Simulation summary

| Formula | Space group | Theory | Remark | Result |
|---|---|---|---|---|
| Dy2ScInO | #123 | PBEsol | doubtful | cell volume V (Z = 1) 99.86 Å³ |
| Be7C2N2 | #227 | r²SCAN | - | cell volume V (88 atoms) 590.5 Å³; volume per atom 6.710 Å³ |
| PbBrI | #156 | r2SCAN+rVV10 | - | cell volume V (Z = 1) 115.5 Å³ |
| MoNi3Pt4 | #139 | r²SCAN | - | cell volume V (Z = 2) 217.8 Å³ |
| RbLaIrO4 | #107 | SevenNet-l3i5 (machine-learned potential) | - | cell volume V 206.3 Å³; number of formula units Z 2; volume per atom 14.74 Å³ |
| Ca3Pb6BiSb2 | #12 | HISS | - | cell volume V (Z = 2) 711.5 Å³; volume per atom 29.65 Å³ |
| CaCuSF | #129 | r²SCAN | - | cell volume V (8 atoms) 119.7 Å³ |
| HfMoP | P-62m | BEEF-vdW | - | cell volume V 141.6 Å³; number of atoms in the cell 9; volume per atom 15.73 Å³ |
| HgZnSeTe | #25 | PBEsol | - | cell volume V 113.2 Å³; number of formula units Z 1; volume per atom 28.29 Å³ |
| TaW | #65 | PBE | - | cell volume V 67.95 Å³; number of atoms in the cell 4; volume per atom 16.99 Å³ |
| TaRuRhCu | #47 | HSE06 | - | cell volume V 55.87 Å³; number of formula units Z 1 |
| FeCo3Ni3 | #176 | r²SCAN | - | cell volume V 150.1 Å³; number of formula units Z 2 |
| cubic BaMoO3 | - | r2SCAN+rVV10 | - | cell volume V (5 atoms) 65.40 Å³ |
| SbAgSe2 | #166 | LAK | - | cell volume V (hexagonal axes) 309.5 Å³; number of atoms in the cell 12; volume per atom 25.79 Å³ |
| KZn2AsH2 | #11 | r²SCAN | - | cell volume V 235.8 Å³; number of atoms in the cell 12 |
| fcc cobalt metal | - | r²SCAN | - | cell volume V 43.44 Å³; number of atoms in the cell 4 |
| Ac4AuI5 | #12 | r2SCAN+rVV10 | - | cell volume V (Z = 2) 847.4 Å³ |
| AgAlSe2O8 | C2/m | PBEsol | - | cell volume V (Z = 2) 317.1 Å³ |
| beta-elemental tin | #141 | LDA | - | cell volume V 104.8 Å³; number of atoms in the cell 4 |
| WAs2 | P-6m2 | PBEsol | - | cell volume V 56.37 Å³; number of formula units Z 1 |
| cubic HfO2 | Fm-3m | HSEsol | - | cell volume V (12 atoms) 126.6 Å³ |
| Ba3AsPO8 | R3m | r²SCAN | - | cell volume V (hexagonal axes, Z = 3) 595.9 Å³; volume per atom 15.28 Å³ |
| demicheleite-(I) (bismuth thioiodide) | - | r2SCAN+D3(BJ) | - | cell volume V 373.1 Å³; number of formula units Z 4; volume per atom 31.09 Å³ |
| V7Ru | #229 | r²SCAN | - | cell volume V 210.8 Å³; number of atoms in the cell 16; volume per atom 13.18 Å³ |